* fergusonite HoTaO₄ (C2/c, #15), Ta_Ho center, in the growth that favours it most: r2SCAN with HSE06 band edges (remark: further charges may be stable) defect formation enthalpy with the Fermi energy at midgap -1.15 eV
* ZnInPS (R3m, #160), Hᵢ center, in the growth that favours it most: r2SCAN with HSE06 band edges defect formation enthalpy with the Fermi energy at midgap 1.69 eV
* Ag₂CdZn₃Ga₂S₈ (P1, #1), Cd_Zn center, site 1a at 0.49 0.83 0.76, in the growth that favours it most: r2SCAN with HSE06 band edges defect formation enthalpy with the Fermi energy at midgap -0.02 eV
* In₄Se₃ (Pnnm, #58), I_Se center, site 4g at 0.36 0.77 0, in the growth that favours it most: r2SCAN+rVV10 with HSE06 band edges defect formation enthalpy with the Fermi energy at midgap 0.23 eV
* Sc₂TeSe₂ (Immm, #71), V_Te center, in the growth that favours it most: r2SCAN+rVV10 with HSE06 band edges (remark: further charges may be stable) defect formation enthalpy with the Fermi energy at midgap 1.60 eV
* BaZrN₂ (P4/nmm, #129), Nᵢ center, in the growth that favours it most: r2SCAN with HSE06 band edges (remark: further charges may be stable) defect formation enthalpy with the Fermi energy at midgap 2.45 eV
* Cu₃SbS₄ (Pmn2₁, #31), Cuᵢ center, in the growth that favours it most: r2SCAN with HSE06 band edges (remark: further charges may be stable) defect formation enthalpy with the Fermi energy at midgap 2.66 eV
* Cs₂RbInP₂ (Ibam, #72), Pᵢ center, in the growth that favours it most: r2SCAN+rVV10 with HSE06 band edges defect formation enthalpy with the Fermi energy at midgap 0.90 eV
* Mo₂Se₃S (P3m1, #156), F_S center, in the growth that favours it most: r2SCAN+rVV10 with HSE06 band edges defect formation enthalpy with the Fermi energy at midgap 1.50 eV
* Na3NdSc2Te6 (C2/m), Mg on Nd's site, in the growth that favours it most: r2SCAN+rVV10 with HSE06 band edges defect formation enthalpy with the Fermi energy at midgap -0.16 eV
* zinc-blende GaAs (F-43m), Se on As's site, in the growth that favours it most: r2SCAN with HSE06 band edges (remark: further charges may be stable) defect formation enthalpy with the Fermi energy at midgap 0.38 eV
* MgZnO₂ (Pmc2₁, #26), Li_Zn center, in the growth that favours it most: r2SCAN with HSE06 band edges (remark: further charges may be stable) defect formation enthalpy with the Fermi energy at midgap 0.89 eV
* Nd10S19 (P42/n), N on S's site, site 8g at 0.08 0.61 0.75, in the growth that favours it most: r2SCAN with HSE06 band edges defect formation enthalpy with the Fermi energy at midgap 2.96 eV
* NH₄ScAs₂O₇ (P2₁/c, #14), V_O center, site 4e at 0.01 0.52 0.27, in equilibrium with the phases into which the crystal would decompose: r2SCAN with HSE06 band edges (remark: further charges may be stable; The perfect crystal gains by a distortion that a defect or a carrier set off in another calculation, so it is probably unstable at 0 K, and these numbers are for the undistorted form) defect formation enthalpy with the Fermi energy at midgap 0.56 eV
* PrInO₃ (Pnma, #62), Oᵢ center, in the growth that favours it most: r2SCAN with HSE06 band edges defect formation enthalpy with the Fermi energy at midgap 2.70 eV
* perovskite SrHfS₃ (Pnma, #62), Sr_Hf center, in the growth that favours it most: r2SCAN with HSE06 band edges (remark: further charges may be stable) defect formation enthalpy with the Fermi energy at midgap 1.66 eV
* NaBS2 (R-3c), B on S's site, site 18e at 0.88 0 0.25, in the growth that favours it most: r2SCAN with HSE06 band edges defect formation enthalpy with the Fermi energy at midgap 2.77 eV
* Ca₆HfO₈ (Fm3̄m, #225), Hᵢ center, in the growth that favours it most: r2SCAN with HSE06 band edges defect formation enthalpy with the Fermi energy at midgap 0.92 eV
* Tl3Cu3Ta2S8 (C2), Tl vacancy, site 2a at 0 0 0, in the growth that favours it most: r2SCAN+rVV10 with HSE06 band edges defect formation enthalpy with the Fermi energy at midgap 0.14 eV
* beta′-MoO₃, V_O center, site 4e at 0.21 0.05 0.5, in the growth that favours it most: r2SCAN with HSE06 band edges (remark: further charges may be stable) defect formation enthalpy with the Fermi energy at midgap -1.14 eV
* Hf₇ZrO₁₆ (P1, #1), V_O center, site 1a at 0.19 0.55 0.4, in the growth that favours it most: r2SCAN with HSE06 band edges (remark: further charges may be stable) defect formation enthalpy with the Fermi energy at midgap -0.35 eV